Calculated properties

Calculations on Ag$_5$Au$_4$Al [P-1] with r2SCAN yield a field gradient Vzz (Al) of 1.05 ×10²¹ V/m², a field gradient's asymmetry (Al) of 0.54, a quadrupole coupling size (Al) of 3.73 MHz and a highest NQR line (Al) of 1.06 MHz. Calculations on Y$_3$Pt$_8$Zn [R3m] with r2SCAN yield a field gradient Vzz (Zn) of -3.31 ×10²¹ V/m², a field gradient's asymmetry (Zn) of 0.00, a quadrupole coupling size (Zn) of 9.78 MHz and a highest NQR line (Zn) of 2.93 MHz. Calculations on ScHf$_2$Pt$_3$ [Pmmn] with r2SCAN yield a field gradient Vzz (Sc) of 1.14 ×10²¹ V/m², a field gradient's asymmetry (Sc) of 0.88, a quadrupole coupling size (Sc) of 6.09 MHz and a highest NQR line (Sc) of 1.20 MHz. Calculations on YPd$_4$ZnAl$_2$ [R-3m] with r2SCAN yield a field gradient Vzz (Y) of -3.38 ×10²¹ V/m², a field gradient's asymmetry (Y) of 0.00, a field gradient Vzz (Zn) of -0.16 ×10²¹ V/m², a field gradient's asymmetry (Zn) of 0.00, a quadrupole coupling size (Zn) of 0.463 MHz and a highest NQR line (Zn) of 0.139 MHz. Calculations on CsZnCl3 [C2/m] with r2SCAN+rVV10 yield a field gradient Vzz (Cs) of 4.49 ×10²¹ V/m², a field gradient's asymmetry (Cs) of 0.72, a quadrupole coupling size (Cs) of 0.373 MHz, a highest NQR line (Cs) of 0.075 MHz, a field gradient Vzz (Zn) of 4.52 ×10²¹ V/m² and a field gradient's asymmetry (Zn) of 0.70. With r2SCAN, we obtain for Ti$_3$In [Pm-3n] a field gradient Vzz (Ti) of 1.92 ×10²¹ V/m², a field gradient's asymmetry (Ti) of 0.33, a quadrupole coupling size (Ti) of 11.5 MHz, a highest NQR line (Ti) of 2.43 MHz, a field gradient Vzz (In) of 0.25 ×10²¹ V/m² and a field gradient's asymmetry (In) of 0.71. With r2SCAN, we obtain for Ba2Ag3ZnSn4 [P-4m2] a field gradient Vzz (Ba) of 3.83 ×10²¹ V/m², a field gradient's asymmetry (Ba) of 0.52, a quadrupole coupling size (Ba) of 21.9 MHz, a highest NQR line (Ba) of 11.4 MHz, a field gradient Vzz (Zn) of -1.75 ×10²¹ V/m² and a field gradient's asymmetry (Zn) of 0.00. With r2SCAN, we obtain for Pd$_8$SnBi$_2$ [Immm] a field gradient Vzz (Sn) of -3.67 ×10²¹ V/m², a field gradient's asymmetry (Sn) of 0.68, a field gradient Vzz (Bi) of -19.3 ×10²¹ V/m², a field gradient's asymmetry (Bi) of 0.46, a quadrupole coupling size (Bi) of 197 MHz and a highest NQR line (Bi) of 32.3 MHz. Calculations on Co$_2$CuAl$_3$ [P4/mmm] with r2SCAN yield a field gradient Vzz (Co) of -0.76 ×10²¹ V/m², a field gradient's asymmetry (Co) of 0.95, a quadrupole coupling size (Co) of 7.73 MHz, a highest NQR line (Co) of 1.50 MHz, a field gradient Vzz (Cu) of -0.89 ×10²¹ V/m² and a field gradient's asymmetry (Cu) of 0.06. With r2SCAN+U, we obtain for Sr2Ni(SeO3)3 [P-1] a field gradient Vzz (Ni) of 2.42 ×10²¹ V/m², a field gradient's asymmetry (Ni) of 0.61, a quadrupole coupling size (Ni) of 9.48 MHz and a highest NQR line (Ni) of 5.03 MHz. Calculations on Ba$_2$MgRh$_4$Sb$_3$ [P-4m2] with r2SCAN yield a field gradient Vzz (Ba) of -3.39 ×10²¹ V/m², a field gradient's asymmetry (Ba) of 0.28, a quadrupole coupling size (Ba) of 19.4 MHz, a highest NQR line (Ba) of 9.81 MHz, a field gradient Vzz (Mg) of 0.86 ×10²¹ V/m² and a field gradient's asymmetry (Mg) of 0.00. Calculations on Co$_6$OF$_{11}$ [Cm] with r2SCAN+U yield a field gradient Vzz (O) of -3.40 ×10²¹ V/m², a field gradient's asymmetry (O) of 0.36, a quadrupole coupling size (O) of 2.10 MHz and a highest NQR line (O) of 0.616 MHz. Calculations on BaYB$_{12}$ [P4/mmm] with r2SCAN yield a field gradient Vzz (Ba) of 0.20 ×10²¹ V/m², a field gradient's asymmetry (Ba) of 0.00, a quadrupole coupling size (Ba) of 1.13 MHz, a highest NQR line (Ba) of 0.564 MHz, a field gradient Vzz (Y) of -0.43 ×10²¹ V/m² and a field gradient's asymmetry (Y) of 0.00. With r2SCAN, we obtain for Mg$_6$PtIn$_2$ [P-62m] a field gradient Vzz (In) of 13.1 ×10²¹ V/m², a field gradient's asymmetry (In) of 0.00, a quadrupole coupling size (In) of 244 MHz and a highest NQR line (In) of 40.6 MHz. With r2SCAN+U, we obtain for AgBiCu2F8 [I422] a field gradient Vzz (Cu) of -16.1 ×10²¹ V/m², a field gradient's asymmetry (Cu) of 0.05, a quadrupole coupling size (Cu) of 85.8 MHz, a highest NQR line (Cu) of 42.9 MHz, a field gradient Vzz (F) of 8.40 ×10²¹ V/m² and a field gradient's asymmetry (F) of 0.68. With r2SCAN, we obtain for K3NbO(PO4)2 [P21/c] a field gradient Vzz (Nb) of 1.58 ×10²¹ V/m², a field gradient's asymmetry (Nb) of 0.65, a quadrupole coupling size (Nb) of 12.2 MHz and a highest NQR line (Nb) of 1.97 MHz. Calculations on Zr$_6$RuBr$_{15}$ [Im-3m] with r2SCAN+rVV10 yield a field gradient Vzz (Zr) of -4.25 ×10²¹ V/m², a field gradient's asymmetry (Zr) of 0.00, a quadrupole coupling size (Zr) of 18.1 MHz, a highest NQR line (Zr) of 5.42 MHz and a field gradient Vzz (Ru) of 0.00 ×10²¹ V/m². Calculations on Mg$_2$Ag$_8$Al [Immm] with r2SCAN yield a field gradient Vzz (Mg) of -1.17 ×10²¹ V/m², a field gradient's asymmetry (Mg) of 0.01, a quadrupole coupling size (Mg) of 5.65 MHz, a highest NQR line (Mg) of 1.70 MHz, a field gradient Vzz (Al) of 2.32 ×10²¹ V/m² and a field gradient's asymmetry (Al) of 0.39. Calculations on C$_{16}$H$_{17}$BrClNO$_2$ [P-1] with r2SCAN+rVV10 yield a field gradient Vzz (N) of -8.42 ×10²¹ V/m², a field gradient's asymmetry (N) of 0.11, a quadrupole coupling size (N) of 4.16 MHz, a highest NQR line (N) of 3.23 MHz, a field gradient Vzz (Br) of 71.7 ×10²¹ V/m² and a field gradient's asymmetry (Br) of 0.11. Calculations on Na$_5$MoO$_4$N [Cmcm] with r2SCAN yield a field gradient Vzz (Mo) of 9.81 ×10²¹ V/m², a field gradient's asymmetry (Mo) of 0.23, a quadrupole coupling size (Mo) of 5.22 MHz, a highest NQR line (Mo) of 1.55 MHz, a field gradient Vzz (O) of 4.04 ×10²¹ V/m² and a field gradient's asymmetry (O) of 0.27. Calculations on Bi$_2$MgMnS$_4$Br$_2$ [C2/m] with r2SCAN yield a field gradient Vzz (Bi) of -31.3 ×10²¹ V/m², a field gradient's asymmetry (Bi) of 0.20, a quadrupole coupling size (Bi) of 320 MHz, a highest NQR line (Bi) of 53.1 MHz, a field gradient Vzz (Mg) of -0.41 ×10²¹ V/m² and a field gradient's asymmetry (Mg) of 0.84. Calculations on Sc$_4$CoNi$_2$Au [R-3m] with r2SCAN yield a field gradient Vzz (Co) of 1.06 ×10²¹ V/m², a field gradient's asymmetry (Co) of 0.00, a quadrupole coupling size (Co) of 10.7 MHz, a highest NQR line (Co) of 2.30 MHz and a field gradient's asymmetry (Ni) of 0.00. Calculations on ScNpO4 [Cmmm] with r2SCAN+U yield a field gradient Vzz (Sc) of 4.47 ×10²¹ V/m², a field gradient's asymmetry (Sc) of 0.46, a quadrupole coupling size (Sc) of 23.8 MHz and a highest NQR line (Sc) of 4.99 MHz. Calculations on Ga$_2$SiO$_4$F$_2$ [Pnma] with r2SCAN yield a field gradient Vzz (F) of 12.2 ×10²¹ V/m² and a field gradient's asymmetry (F) of 0.26.